compound; symmetry; functional; CIELAB lightness L*; CIE 1976 a* coordinate; b* value; colour coordinate C* (CIELAB)
Mg₅Pd₃Ag; #193; r2SCAN; 89; 2; 16; 16
InTe2Se; P21/m; r2SCAN+rVV10; 85; 2; 9; 9